First-principles data

Q: What does r²SCAN+rVV10 give for C6H8O4Zn (No. 13)?
A: The energy above the hull (EAH) is 94 meV per atom, the crystal binding energy relative to isolated atoms is 4.73 eV atom⁻¹ and the ρ_calc is 2.03 g/cm^3.

Q: What does r²SCAN+U give for NaCoAsO4 (R-3)?
A: The energy above the hull (EAH) is 0.0 meV per atom and the ρ_calc is 3.83 g/cm^3.